Computed values

compound, space group, theory, on-site magnetic moment m_Mn [μB], on-site magnetic moment m_Pd [μB]
MnPd2Cu, Fm-3m, r2SCAN, 4.12, 0.20